Calculated properties

GGA-PBEsol run on Nb6Pd3Au (Amm2) finished: unit cell volume = 332.0 Å³, number of formula units Z = 2, volume per atom = 16.60 Å³
r2SCAN+rVV10 run on CdSr2SbP (Cmc2_1, No. 36) finished: unit cell volume = 599.4 Å³, number of atoms in the cell = 20
GGA-PBE run on CrScSi (Amm2, No. 38) finished: unit cell volume = 294.1 Å³, number of atoms in the cell = 18
r²SCAN run on SnRb5P3 (Pnma, No. 62) finished: unit cell volume (36 atoms) = 1324 Å³